First-principles data

We ran PBE on LiSbTi2S6 in R3 and found that its cell volume V (hexagonal axes) is 609.2 Å³ and its number of atoms in the cell is 30.
When Ba3SnNb2O9 in P4/mmm is calculated with r²SCAN, the cell volume V is 208.8 Å³, the number of atoms in the cell is 15 and the volume per atom is 13.92 Å³.